DFT results

At the r²SCAN with HSE06 band edges level, N on the S site in CuScS2 [P3m1] (1a site at x = 0, y = 0, z = 0.62, growth conditions giving the lowest defect formation energy) shows a defect formation enthalpy with the Fermi energy at midgap of 1.34 eV.